| Compound | Space group | System | Theory | Result |
|---|---|---|---|---|
| TiCr2O4 | No. 141 | evaluated at temperature T = 600 K | r2SCAN+U | lattice thermal conductivity 4.1 W/(m K); isotopically pure lattice thermal conductivity 4.1 W/(m K); lattice thermal conductivity in 100 nm grains 3.6 W/(m K); lattice thermal diffusivity 1.3 mm²/s; isochoric heat capacity 3.11 MJ/(m³ K); heat capacity weighted anharmonic linewidth percent of frequency 4.3 |
| NiCr2GeO6 | R3 | at 600 K | r2SCAN+U | lattice thermal conductivity 10 W/(m K); isotopically pure lattice thermal conductivity 11 W/(m K); lattice thermal conductivity in 100 nm grains 6.7 W/(m K); lattice thermal diffusivity 2.7 mm²/s; isochoric heat capacity 3.90 MJ/(m³ K); heat capacity weighted anharmonic linewidth percent of frequency 2.0 |
| ordered Cd0.25Zn0.75O | No. 31 | evaluated at temperature T = 300 K | r²SCAN | lattice thermal conductivity (a) 12 W/(m K); lattice thermal conductivity (b) 10 W/(m K); lattice thermal conductivity (c) 14 W/(m K) |
| La2SrTe4 | No. 122 | evaluated at temperature T = 300 K | r2SCAN+rVV10 | lattice thermal conductivity (a) 1.3 W/(m K); lattice thermal conductivity (b) 1.3 W/(m K); lattice thermal conductivity (c) 1.4 W/(m K) |
| SnZnSbAs | No. 24 | evaluated at temperature T = 600 K | r2SCAN+rVV10 | lattice thermal conductivity (a) 5.3 W/(m K); lattice thermal conductivity (b) 5.1 W/(m K); lattice thermal conductivity (c) 4.8 W/(m K) |
| InAuTe2 | No. 121 | evaluated at temperature T = 300 K | r2SCAN+rVV10 | lattice thermal conductivity (a) 2.3 W/(m K); lattice thermal conductivity (b) 2.3 W/(m K); lattice thermal conductivity (c) 0.72 W/(m K) |
| Ba7ZrB6O18 | No. 148 | evaluated at temperature T = 300 K | r²SCAN | lattice thermal conductivity 1.0 W/(m K); isotopically pure lattice thermal conductivity 1.0 W/(m K); lattice thermal conductivity in 100 nm grains 0.90 W/(m K); lattice thermal diffusivity 0.53 mm²/s; isochoric heat capacity 1.92 MJ/(m³ K); heat capacity weighted anharmonic linewidth percent of frequency 3.8 |
| Sn2CaO5 | No. 2 | evaluated at temperature T = 300 K | r²SCAN | lattice thermal conductivity (a) 4.1 W/(m K); lattice thermal conductivity (b) 3.1 W/(m K); lattice thermal conductivity (c) 3.5 W/(m K) |